First-principles data

SrMg2S3 (P-3m1, trigonal) by DFT-r2SCAN (remark: without LO-TO splitting) -> ω_max(Γ) 360 1/cm